First-principles data

## InSnSb in F$\bar{4}$3m
PET-OMat-S (machine-learned potential) results
volume of the unit cell: 404.4 Å³
number of atoms in the cell: 12

## silver metaniobate in R$\bar{3}$
PBE0 results
cell volume (hexagonal axes, Z = 6): 410.1 Å³

## MgRh$_{2}$Ga in Fm$\bar{3}$m
N12 results
unit-cell volume: 221.0 Å³
number of formula units Z: 4

## In$_{2}$GaPSb$_{2}$ in P$\bar{4}$m2
SOGGA11 results
cell volume V: 362.3 Å³
number of atoms in the cell: 12

## Ba3Zn3SbAs2H3 in R3
GGA-PBEsol results
unit cell volume (hexagonal axes, Z = 3): 744.3 Å³
volume per atom: 20.68 Å³

## fluorite-type mercury difluoride
DFT-LDA results
unit cell volume (Z = 4): 163.0 Å³
volume per atom: 13.58 Å³

## CoAu2Te5 in P-1
r2SCAN+rVV10 results
unit cell volume: 818.6 Å³
number of atoms in the cell: 32
volume per atom: 25.58 Å³

## Mn$_{2}$ZnC in R$\bar{3}$m
PET-OMat-S (machine-learned potential) results
cell volume V (hexagonal axes, Z = 3): 134.5 Å³

## Cs4MgS3 in P-1
r2SCAN+rVV10 results
cell volume (Z = 2): 546.9 Å³

## Sc(OH)$_{2}$Br in Pna2$_{1}$
r2SCAN+rVV10 results
cell volume V (24 atoms): 322.8 Å³

## BeCN2 in P-4m2
r2SCAN meta-GGA results
conventional cell volume: 24.24 Å³
number of atoms in the cell: 4

## Ba2GeO4 in Pnma
GGA-PBEsol results
cell volume V: 464.3 Å³
number of atoms in the cell: 28

## Zn3As2O6 in Pbam
r2SCAN+rVV10 results
cell volume: 674.1 Å³
number of atoms in the cell: 44

## Co4Ni3 in P63/m
r2SCAN+rVV10 results
volume of the unit cell (Z = 2): 146.9 Å³

## ordered AlSb$_{0.75}$As$_{0.25}$ in R$\bar{3}$m
r2SCAN meta-GGA results
volume of the conventional unit cell (hexagonal axes, 24 atoms): 530.8 Å³
volume per atom: 22.12 Å³

## CaPdCu$_{2}$ in R3m
HSE06 hybrid DFT results
conventional cell volume (hexagonal axes, Z = 3): 230.6 Å³

## TaNb$_{2}$Si$_{2}$ in P4/mbm
r2SCAN meta-GGA results
unit-cell volume (Z = 2): 157.6 Å³
volume per atom: 15.76 Å³

## C$_{11}$H$_{17}$NO$_{3}$ in P1
HSE06+D3 results
unit cell volume (32 atoms): 271.7 Å³

## NaTlAu$_{2}$Te$_{2}$ in P$\bar{3}$m1
GGA-PBEsol results
unit-cell volume (6 atoms): 163.6 Å³

## NbFeSb in F-43m
PBE+D3 results
unit cell volume: 205.0 Å³
number of formula units Z: 4

## Ti2W3C2N3 in P-6m2
HSE06 hybrid DFT results
cell volume V: 100.5 Å³
number of formula units Z: 1
volume per atom: 10.05 Å³

## BaAsS$_{3}$ in P2$_{1}$/c
r2SCAN+rVV10 results
unit-cell volume (20 atoms): 510.4 Å³

## Pt$_{8}$NiPd in P4/m
GGA-PBEsol results
volume of the unit cell: 145.6 Å³
number of formula units Z: 1

## AgPu(SO$_{4}$)$_{2}$ in C2/m
r2SCAN+U results
volume of the conventional unit cell (Z = 2): 344.4 Å³

## Fe$_{2}$OCl$_{2}$ in Fddd
r2SCAN+U results
cell volume (40 atoms): 680.4 Å³
volume per atom: 17.01 Å³

## La$_{3}$AuGa$_{2}$ in P4/mmm
PET-MAD-S 1.6 (machine-learned potential) results
cell volume V (Z = 1): 160.1 Å³

## CsPd$_{3}$Pb$_{5}$ in P6/mmm
r2SCAN meta-GGA results
unit cell volume: 271.1 Å³
number of atoms in the cell: 9

## TaReS2Se2 in P-6m2
PBE+D3(BJ) results
unit cell volume (Z = 1): 112.0 Å³

## PbV2O6 in P-3
r2SCAN meta-GGA results
cell volume (9 atoms): 115.7 Å³

## Ga$_{2}$AsSeBr in Cmc2$_{1}$
rev-vdW-DF2 results
cell volume V (Z = 4): 526.4 Å³
volume per atom: 26.32 Å³

## Ni$_{2}$AuSn$_{4}$ in R$\bar{3}$m
PET-MAD-S 1.6 (machine-learned potential) results
volume of the unit cell (hexagonal axes, 21 atoms): 414.3 Å³

## chromic arsenite in R$\bar{3}$
r2SCAN+U results
volume of the conventional unit cell (hexagonal axes): 411.3 Å³
number of formula units Z: 6